| Crystal | Symmetry | Functional | Remark | Result |
|---|---|---|---|---|
| In2BiYO6 | R3 | r2SCAN+rVV10 | - | total spin moment 0.00 μB per formula unit |
| Zr2TiCo4As4 | Pm | DFT (r2SCAN) | - | net moment per formula unit 0.00 μB |
| Er5GeS4 | I4/m | DFT (r2SCAN) | 4f moments left out | net moment per formula unit 0.00 μB |
| BiRuF7 | P-1 | r2SCAN+rVV10 | - | net moment 0.00 μB/formula unit |
| Fe6O | P-31m | r2SCAN-L | another spin order may be lower | net moment per formula unit 16.65 μB |
| Sr4Zn2Ta2O11 | Cm | DFT (r2SCAN) | - | net magnetic moment per formula unit 0.00 μB |
| ZnBeGe2Sb4 | I-42m | DFT (r2SCAN) | - | magnetic moment per formula unit 0.00 μB |
| Co8Mn3Si5 | Pm-3m | DFT (r2SCAN) | - | net magnetic moment 17.00 μB per formula unit |
| La2TaVO8 | Cm | DFT (r2SCAN) | - | total spin moment 0.00 μB per formula unit |
| V3S4Se2 | P-3m1 | DFT (r2SCAN) | another spin order may be lower | total spin moment 3.10 μB per formula unit |
| VRb3Cl6 | R-3m | r2SCAN+U | - | total spin moment 0.00 μB per formula unit |
| Ta4Cu3O12 | C2/m | r2SCAN+U | - | net magnetic moment 0.00 μB/formula unit |
| RuSeS | P213 | DFT (r2SCAN) | - | magnetic moment 0.00 μB/formula unit |
| FeSr2O3Br | P4/nmm | DFT (r2SCAN) | - | net magnetic moment 0.00 μB/formula unit |
| TiCrN2 | P4/mmm | DFT (PBE) | other calculations of this phase find no net moment | total spin moment 2.51 μB/formula unit |
| Bi4Pb7Te11Se2 | P-1 | r2SCAN+rVV10 | - | net moment 0.00 μB per formula unit |
| Lu2Se3 | Fddd | DFT (r2SCAN) | - | total spin moment 0.00 μB/formula unit |
| AlLiSiS4 | I-4 | DFT (r2SCAN) | - | total spin moment 0.00 μB/formula unit |
| CuCaAs | P6_3/mmc | DFT (r2SCAN) | - | magnetic moment 0.00 μB per formula unit |
| In2CoFe4 | R-3m | DFT (LDA) | - | total magnetic moment 9.96 μB per formula unit |
| NiSb2O4 | P21/c | r2SCAN+U+rVV10 | - | net magnetic moment per formula unit 0.00 μB |
| CsMoF3 | P4/mmm | r2SCAN+U | - | total spin moment 0.00 μB/formula unit |
| Mg4Sr3ON4 | C2/m | DFT (r2SCAN) | - | net moment 0.00 μB per formula unit |
| RuBi2Y9Se6 | R-3 | r2SCAN+rVV10 | - | total spin moment 0.00 μB/formula unit |